DFT results

| Crystal | Symmetry | Theory | Result |
|---|---|---|---|
| CaY5S6 | C2/m | DFT-r2SCAN | principal component of the electric field gradient at the calcium site -0.19 ×10²¹ V/m²; EFG asymmetry (Ca) 0.14; size of the Ca NMR quadrupolar coupling C_Q 0.186 MHz; highest nuclear quadrupole resonance frequency of calcium 0.040 MHz |
| Rb3ScU2S6 | C2/m | r²SCAN+rVV10 | principal component of the electric field gradient at the scandium site 0.15 ×10²¹ V/m²; EFG asymmetry (Sc) 0.15; size of the Sc NMR quadrupolar coupling C_Q 0.822 MHz; highest nuclear quadrupole resonance frequency of scandium 0.176 MHz |